Computed values

[r2SCAN with HSE06 band edges] Li2MgBr4 (Cmmm), substitutional Zn on the Li site: zero phonon line (hole capture at charge 0) = 3.97 eV, mean phonon energy (hole capture at charge 0) = 19 meV, emission peak if radiative (hole capture at charge 0) = 2.81 eV
[r2SCAN+rVV10] YAlSeS2 (Pnma): density = 4.26 g/cm³, energy above competing phases = 59 meV/atom, cohesive energy = 5.10 eV/atom
[r2SCAN with HSE06 band edges] MgSiAsP (I212121), Si vacancy, in the growth that favours it most (remark: further charges may be stable): formation energy with Fermi level in mid gap = 2.54 eV
[rVV10] Bi2In2Sb2Te9 (C2/m): density of states within about 0.4 eV of the Fermi level = 0.292 states/eV per atom, shear modulus (Hill average) = 14.26 GPa, Young's modulus (Hill average) = 37.47 GPa, Poisson's ratio (Hill average) = 0.314
[r2SCAN] Y2AgC (R-3m): shear modulus = 37.4 GPa, Young's modulus = 96.1 GPa, Poisson ratio = 0.28, density = 5.84 g/cm³, hydrostatic bulk modulus = 73.5 GPa, universal anisotropy index = 0.64
[r2SCAN+D3(BJ)-ATM] ordered SiS0.5Se1.5 (C2): hole mass (harmonic mean over directions) = 0.962 m_e
[r2SCAN+U] Hf2SnO6 (C2/m): magnetic moment = 0.0 μB per atom
[r2SCAN+U] PbFe2(AsO4)2(OH)2 (C2/m): largest spin moment within a sphere = 3.99 μB, best other order less best altermagnet = -3.5 meV per magnetic atom
[PBEsol] CrSn2O6 (P42/mnm), -1.6% uniaxial strain along [110]: reflectance at 589 nm = 19.87 %, refractive index at 589 nm = 2.500, extinction coefficient at 589 nm = 0.480, refractive index at 193 nm = 1.869, extinction coefficient at 193 nm = 1.294
[r2SCAN] CaAu3Al7 (R-3c): formation energy = -0.5 eV per atom
[LDA] PdPbF6 (R-3m): calculated smallest direct gap = 1.575 eV
[PBEsol] Ba3Ag4Sn2 (C2/m): volume = 31 Å³ per atom